Computed values

According to DFT (r2SCAN), thallium platinum sulfide (Tl2Pt3S4) in Fddd has a density of 8.94 g/cm³, an energy above competing phases of 79 meV/atom and a cohesive energy of 4.12 eV/atom.
At the DFT (r2SCAN) level, Sc2N in R-3m shows a density of 3.60 g/cm³, a cohesive energy of 5.70 eV/atom and a states at Fermi level of 0.744 per eV per atom.
At the r2SCAN+U+rVV10 level, TiSbO2 in Cmc21 shows a density of 5.50 g/cm³, an energy above competing phases of 65 meV/atom and a states at Fermi level of 0.12 per eV per atom.
At the r2SCAN+U level, calcium palladium oxide (Ca2Pd3O8) in C2/m shows a density of 5.29 g/cm³ and an energy above competing phases of 5 meV/atom.
According to DFT (r2SCAN), BaHf(BO3)2 in R-3c has a density of 5.53 g/cm³, an energy above competing phases of -40 meV/atom and a cohesive energy of 6.99 eV/atom.
According to DFT (r2SCAN), W61Co39 amorphous alloy (remark: a learned potential made the glass; some cells are partly ordered) has a density of 16.0 g/cm³.
According to DFT (r2SCAN), bismuth oxide (Bi2O3) in Pa-3 has a density of 8.50 g/cm³, an energy above competing phases of 28 meV/atom and a cohesive energy of 3.87 eV/atom. When Bi2O3 (P21/c) is measured, the cohesive energy is 3.61 eV per atom (heats of formation). When Bi2O3 (bismite, P21/c) is measured, the density is 9200 kg/m³, or 9.2 g/cm³ (298 K).
At the r2SCAN+rVV10 level, zinc indium sulfide (ZnIn2S4) in P4122 shows a density of 4.68 g/cm³, an energy above competing phases of 63 meV/atom and a cohesive energy of 3.53 eV/atom. Experimentally, ZnIn2S4 ((III)a layered polytype, R3m) has a density of 4.42 g/cm³.